First-principles data

K₃Pr₂SmSe₆ (space group C2/m, no. 12) / r2SCAN+rVV10 / unit cell volume (Z = 2) 732.7 Å³
L12 LaSn₃ (space group Pm-3m, no. 221) / PBEsol / unit-cell volume (4 atoms) 105.9 Å³
Cs₂CaMn₂Te₄ (space group C2/m, no. 12) / PBEsol / cell volume 621.9 Å³ / number of atoms in the cell 18 / volume per atom 34.55 Å³
ordered Sn₀.₂₅Ge₀.₂₅Si₀.₅O₂ (space group P2/m, no. 10) / SOGGA / unit-cell volume 110.7 Å³ / number of atoms in the cell 12
CO₂ (space group Pa-3, no. 205) / rev-vdW-DF2 / unit cell volume 168.8 Å³ / number of formula units Z 4
In₃As₂ (space group R-3m, no. 166) / HSE06 / volume of the conventional unit cell (hexagonal axes) 364.9 Å³ / number of formula units Z 3
TaI4Br (space group C2/m) / optB86b-vdW / cell volume V (Z = 4) 904.6 Å³
C₂₀H₁₄ClNO₂ (space group P-1, no. 2) / r2SCAN+rVV10 / volume of the unit cell 764.6 Å³ / number of formula units Z 2
ordered Ga₁.₅Al₀.₅NAs (space group Pm, no. 6) / PET-OMat-S (machine-learned potential) / unit cell volume 134.1 Å³ / number of atoms in the cell 8
alpha-quartz SiO2 (space group P3221) / PBEsol / cell volume (Z = 3) 116.1 Å³
ordered Hf₀.₂₅Ti₀.₇₅O₂ (space group Immm, no. 71) / HSE06 / cell volume V (24 atoms) 260.6 Å³
Ag₅InSe₄ (space group P2₁, no. 4) / r2SCAN+rVV10 / volume of the conventional unit cell (20 atoms) 453.4 Å³ / volume per atom 22.67 Å³
ordered Si₁.₅Ge₀.₅C (space group Cmc2₁, no. 36) / r2SCAN / unit cell volume (24 atoms) 316.6 Å³
Mn₃GeTe₄ (space group I-42m, no. 121) / PBEsol (remark: not the ground state) / cell volume V (Z = 2) 482.9 Å³ / volume per atom 30.18 Å³
BaCaPd (space group I4mm) / PBEsol / cell volume 190.0 Å³ / number of atoms in the cell 6
SrClBr (space group R-3m, no. 166) / r2SCAN / unit cell volume (hexagonal axes) 562.5 Å³ / number of atoms in the cell 18